Computed values

Crystal & Space group & Method & Result \\
\hline
SnZnCu$_{2}$S$_{3}$Se & P1, #1 & PBEsol & volume of the unit cell 161.3 Å³; number of formula units Z 1 \\
TiCl4 & P2/c & PBE+D3(BJ) & volume of the unit cell 251.2 Å³; number of atoms in the cell 10 \\
MnMo$_{2}$Ta & Immm, #71 & MACE-MPA-0 (machine-learned potential) & volume of the unit cell 122.2 Å³; number of formula units Z 2 \\
Cu2ZnNiO4 & P4122 & HSEsol & volume of the unit cell 300.8 Å³; number of formula units Z 4 \\